Calculated properties

At the DFT-r2SCAN level, YCe₉O₂₀ in P1̄, #2 shows a states at the Fermi level of 0.53 per eV per atom.
At the r2SCAN+U level, Re₂MnK₃O₉ in P3̄m1, #164 shows a states at the Fermi level of 0.16 per eV per atom.
According to DFT-r2SCAN, GaRh₂Zr₂ in Immm, #71 has a states at the Fermi level of 0.77 per eV per atom.
According to DFT-r2SCAN, Pt₄ZrMg₃ in P4/mmm, #123 has a states at the Fermi level of 0.33 per eV per atom.